Simulation summary

With HSE06, we obtain for CuMg2AlS4 (space group I-42m) a total magnetic moment of 0.00 μB/formula unit. Calculations on silver diphosphide (AgP2) (space group P2_1/c, monoclinic) with r2SCAN yield a total magnetic moment of 0.00 μB/formula unit. With PBE, we obtain for PdCoNi2 (space group F-43m) (remark: another spin order may be lower) a total magnetic moment of 3.52 μB/formula unit. With r2SCANh, we obtain for LiAlTiO4 (space group Imma, orthorhombic) a total magnetic moment of 0.00 μB/formula unit. Calculations on InSiS3 (space group R-3) with r2SCAN+rVV10 yield a total magnetic moment of 0.00 μB/formula unit. Calculations on Rb3CrSe4 (space group I-43m, cubic) with N12 (remark: another spin order may be lower) yield a total magnetic moment of 1.00 μB/formula unit. Calculations on GaAlS3 (space group Cc, monoclinic) with HSE06 yield a total magnetic moment of 0.00 μB/formula unit. With r2SCAN, we obtain for Mg3NiCr8O16 (space group Cm, monoclinic) (remark: another spin order may be lower) a total magnetic moment of 2.02 μB/formula unit. With r2SCAN, we obtain for Rb2VF7 (space group Pmmn, orthorhombic) a total magnetic moment of 0.00 μB/formula unit. With r2SCAN, we obtain for Co3Al2B2 (space group Cmmm, orthorhombic) a total magnetic moment of 2.23 μB/formula unit. Calculations on Mn2Sn3Ge (space group I41/amd) with PBE (remark: another spin order may be lower) yield a total magnetic moment of 6.98 μB/formula unit. Calculations on SrPb3Se4 (space group Pm-3m, cubic) with r2SCAN+rVV10 yield a total magnetic moment of 0.00 μB/formula unit.